With MACE-MPA-0+D3(BJ) (machine-learned potential), we obtain for AgGaS2 in R-3m a cell volume V (hexagonal axes, Z = 3) of 239.5 Å³.
Calculations on Zn₂PtAg intermetallic in P4/mmm, tetragonal with PBEsol yield a unit cell volume of 58.49 Å³ and a number of formula units Z of 1.
With PET-OMAD-S+D3(BJ) (machine-learned potential), we obtain for tin oxide (SnO) in Pmn2₁, orthorhombic (remark: doubtful: it relaxed to a cell whose proportions differ from the given one's by over 8%) a cell volume (4 atoms) of 66.14 Å³ and a volume per atom of 16.53 Å³.
With r2SCAN, we obtain for barium calcium manganese arsenide (BaCaMn₄As₄) in Pm, monoclinic (remark: not the ground state; doubtful) a unit-cell volume of 221.3 Å³, a number of formula units Z of 1 and a volume per atom of 22.13 Å³.